Simulation summary

We ran PBEsol on rhombohedral Ni2PtFe (space group R-3m, no. 166) (remark: another spin order may be lower) and found that its net magnetic moment is 4.25 μB per formula unit.